Simulation summary

tetragonal barium gold scandium oxide Ba2AuScO4 (space group P4/mmm) by DFT (r2SCAN) → enthalpy of formation -2.76 eV/atom